First-principles data

compound & space group & method & result \\
\hline
rhombohedral Mg2Zn2S3Te & R3m, #160 & MACE-MPA-0+D3(BJ) (machine-learned potential) & volume of the conventional unit cell (hexagonal axes) 553.8 Å³; number of formula units Z 3 \\
tetragonal InGa2AlAs4 & P-42m, #111 & PET-MAD-S 1.6 (machine-learned potential) & volume of the conventional unit cell (8 atoms) 193.4 Å³; volume per atom 24.17 Å³ \\
orthorhombic K3MnAs2 & Ibam, #72 & r2SCAN & volume of the conventional unit cell 763.2 Å³; number of formula units Z 4 \\
orthorhombic La4Y4SnGe3O2 & Amm2, #38 & SevenNet-0 (machine-learned potential) & volume of the conventional unit cell 712.3 Å³; number of formula units Z 2; volume per atom 25.44 Å³ \\
TlSb2 & P6/mmm & MACE-MPA-0 (machine-learned potential) & volume of the conventional unit cell 89.32 Å³; number of atoms in the cell 3 \\
tetragonal CsRe2P2 & I4/mmm, #139 & PET-OMat-S (machine-learned potential) & volume of the conventional unit cell (Z = 2) 232.0 Å³; volume per atom 23.20 Å³ \\
orthorhombic Ti2NbPd & Cmmm, #65 & r2SCAN & volume of the conventional unit cell (8 atoms) 131.1 Å³ \\
cubic Cs2LiEuBr6 & Fm-3m, #225 & r²SCAN+rVV10 & volume of the conventional unit cell 1346 Å³; number of formula units Z 4 \\
monoclinic C4H12CuN2O4 & P21/c, #14 & r²SCAN+rVV10 & volume of the conventional unit cell (Z = 2) 369.8 Å³; volume per atom 8.040 Å³ \\
orthorhombic Cu2HgZrSe2Te2 & Fmm2, #42 & LDA & volume of the conventional unit cell (32 atoms) 830.9 Å³; volume per atom 25.97 Å³ \\
monoclinic La4BC5 & P2/m, #10 & r2SCAN & volume of the conventional unit cell (10 atoms) 171.2 Å³ \\
Pb5C4Ge & R3m & PET-MAD-S 1.6 (machine-learned potential) & volume of the conventional unit cell (hexagonal axes, Z = 3) 637.1 Å³ \\
rhombohedral BiInSe2 & R-3m, #166 & r2SCAN & volume of the conventional unit cell (hexagonal axes, 12 atoms) 344.8 Å³ \\
tetragonal Zn3S2Se & P-4m2, #115 & PET-OMat-S (machine-learned potential) & volume of the conventional unit cell (Z = 2) 255.6 Å³ \\
wurtzite MgO & P63mc & HISS & volume of the conventional unit cell 46.68 Å³; number of formula units Z 2; volume per atom 11.67 Å³ \\
rhombohedral PbSnSe2 & R-3m, #166 & MACE-MPA-0 (machine-learned potential) & volume of the conventional unit cell (hexagonal axes) 347.5 Å³; number of atoms in the cell 12 \\
tetragonal Nb2Cr2CN & P4mm, #99 & LDA & volume of the conventional unit cell 65.71 Å³; number of atoms in the cell 6 \\
Sn18Ge5 & I-43m & r2SCAN & volume of the conventional unit cell (46 atoms) 1626 Å³; volume per atom 35.34 Å³ \\
monoclinic Ca2ScZrSb4 & P2/m, #10 & r²SCAN+rVV10 & volume of the conventional unit cell 225.1 Å³; number of atoms in the cell 8 \\
rhombohedral Ti3B2C2 & R-3m, #166 & PBEsol & volume of the conventional unit cell (hexagonal axes, Z = 3) 194.5 Å³ \\
tetragonal Sc2TeSe3 & P-4m2, #115 & LDA & volume of the conventional unit cell 125.8 Å³; number of atoms in the cell 6 \\
zinc-blende gallium(III) nitride & - & PBE & volume of the conventional unit cell (8 atoms) 94.20 Å³ \\
hexagonal TaNiCu & P-6m2, #187 & r2SCAN & volume of the conventional unit cell (3 atoms) 39.49 Å³ \\
elemental silver (Ag) & - & AM05 & volume of the conventional unit cell (4 atoms) 67.33 Å³ \\
BiAuTe & C2/c & r²SCAN+rVV10 & volume of the conventional unit cell (Z = 8) 682.1 Å³ \\
orthorhombic Nb6SnSe & Pmma, #51 & r2SCAN & volume of the conventional unit cell 305.0 Å³; number of formula units Z 2; volume per atom 19.06 Å³ \\
rhombohedral CsRbHCl & R3m, #160 & PET-OMat-S (machine-learned potential) & volume of the conventional unit cell (hexagonal axes, Z = 3) 431.4 Å³; volume per atom 35.95 Å³ \\
Y2Zn16Al & R3m & r2SCAN & volume of the conventional unit cell (hexagonal axes) 884.6 Å³; number of atoms in the cell 57 \\
hexagonal NbTiN2 & P-6, #174 & PBEsol & volume of the conventional unit cell (12 atoms) 130.0 Å³; volume per atom 10.83 Å³ \\
GeHf2O6 & C222 & MACE-MPA-0 (machine-learned potential) & volume of the conventional unit cell (18 atoms) 399.5 Å³; volume per atom 22.19 Å³ \\
hexagonal Mg4SSe3 & P-6m2, #187 & PBEsol & volume of the conventional unit cell 188.5 Å³; number of atoms in the cell 8 \\
orthorhombic InGa2P3 & Cmc21, #36 & PBEsol & volume of the conventional unit cell 521.6 Å³; number of atoms in the cell 24 \\